Computed values

Ba3Sc2Cr2As2O5 (space group I4/mmm), (001) surface, ending in half a plane of Ba over As
functional: r2SCAN meta-GGA
work function Φ: 1.4 eV

triclinic ScTi9N9 (space group P-1), (-121) surface, ScTi9N9-terminated, with ScTi9N9 beneath
functional: r2SCAN meta-GGA
work function Φ: 2.7 eV

Mg4GaSn, (101) film, about 11 Å thick ({111} on the underlying cubic axes), with Cd for the outermost Mg
functional: HSE06 hybrid DFT
work function Φ: 4.3 eV

RuWO5 (space group Pmma), (100) surface, 9.6 Å film
functional: r2SCAN meta-GGA
work function Φ: 4.5 eV

NiAs-type vanadium monophosphide, (10-10) surface
functional: r2SCAN+rVV10
work function Φ: 5.1 eV

tetragonal YNi2Sb2 (space group P4/nmm), (100) surface, slab thickness = 8.7 Å
functional: HSE06 hybrid DFT
work function Φ: 4.3 eV

rhombohedral Sn2AsTe (space group R3m), (11-20) surface, slab thickness = 8.2 Å
functional: DFT (PBEsol)
work function Φ: 4.6 eV

tetragonal TiWIr2Pt2Zn2 (space group P-4m2), (111) surface
functional: r2SCAN meta-GGA
work function Φ: 4.4 eV

ScPd2Sn, thin (10-10)-oriented layer, approximately 12 Å thick, indexed in the ordered unit cell, with Ni on the outermost Pd sites
functional: r2SCAN meta-GGA
work function Φ: 3.7 eV

hexagonal TiCrAs (space group P-62m), (11-21) surface, CrAs-terminated, with Ti beneath
functional: r2SCAN meta-GGA
work function Φ: 4.2 eV

WRu2Si, (110) film, about 8 Å thick (on the ordered crystal's own axes), with Fe for the outermost Ru
functional: DFT (PBEsol)
work function Φ: 4.7 eV

monoclinic Fe7Co3Al10 (space group P2/m), (001) surface
functional: r2SCAN meta-GGA
work function Φ: 4.3 eV